At the r2SCAN level, As6Ga5In3P2 in R3m (under 1 GPa) shows a relative change in volume ΔV/V0 of -1.421 %.